According to LDA (VWN), Cd$_2$SeTe (P3m1, No. 156) (remark: doubtful: it includes the strain energy of another functional's geometry) has a relative energy vs. the Pmn21 polymorph of 10.72 meV per atom.